Calculated properties

According to SG4, LiCuSe (lithium copper selenide) [F-43m, No. 216] has a unit cell volume of 189.9 Å³ and a number of atoms in the cell of 12.
At the PET-OMAD-S (machine-learned potential) level, SnSi [R-3m] shows a cell volume V (hexagonal axes) of 318.0 Å³ and a number of atoms in the cell of 12.
At the PBEsol level, LaAgSeS [P3m1, No. 156] shows a volume of the unit cell of 311.2 Å³ and a number of formula units Z of 3.
According to PBEsol, SrTaH7 [P21/m] has a unit cell volume (18 atoms) of 170.6 Å³.
According to r2SCAN, Rh2PdAuNi4Ge4 [I4mm, No. 107] has a cell volume V of 322.4 Å³, a number of formula units Z of 2 and a volume per atom of 13.43 Å³.
At the PBEsol level, TiCoGe (titanium cobalt germanide) [P-62m, No. 189] shows a volume of the conventional unit cell of 119.3 Å³, a number of formula units Z of 3 and a volume per atom of 13.26 Å³.
At the r2SCAN level, Hf2WMo3N6 (hafnium tungsten molybdenum nitride) [P3m1, No. 156] shows a unit cell volume of 127.0 Å³ and a number of formula units Z of 1.
According to MACE-MPA-0+D3(BJ) (machine-learned potential), MgCdZn4O6 (magnesium cadmium zinc oxide) [Cm, No. 8] has a conventional cell volume of 306.4 Å³, a number of formula units Z of 2 and a volume per atom of 12.77 Å³.
At the r2SCAN level, VB2 (vanadium boride) [C2/m, No. 12] shows a conventional cell volume of 568.1 Å³, a number of atoms in the cell of 72 and a volume per atom of 7.890 Å³.
According to PBEsol, Ge5Si [I-4m2] has a volume of the unit cell of 269.3 Å³, a number of formula units Z of 2 and a volume per atom of 22.44 Å³.
According to SevenNet-0 (machine-learned potential), Mn2ZrTiO6 (manganese zirconium titanium oxide) [R3, No. 146] (remark: not the ground state) has a unit cell volume (hexagonal axes, 30 atoms) of 357.7 Å³ and a volume per atom of 11.92 Å³.
According to PBEsol, Au3Ag [Pmm2] has a volume of the conventional unit cell (4 atoms) of 67.67 Å³ and a volume per atom of 16.92 Å³.
At the r²SCANh level, BaTa2O6 (barium tantalum oxide) [C2/m, No. 12] shows a volume of the unit cell of 280.8 Å³, a number of formula units Z of 2 and a volume per atom of 15.60 Å³.
According to PET-MAD-S 1.6+D3(BJ) (machine-learned potential), TaVO5 (tantalum vanadium oxide) [Pm, No. 6] has a cell volume V (Z = 1) of 86.40 Å³ and a volume per atom of 12.34 Å³.
According to r2SCAN, the Y-Sc-Ag compound YSc2Ag6 [C2/m, No. 12] has a unit cell volume of 353.7 Å³ and a number of atoms in the cell of 18.
At the HSE06 level, MgCd5S4Se2 [Cm, No. 8] shows a volume of the conventional unit cell of 627.8 Å³ and a number of atoms in the cell of 24.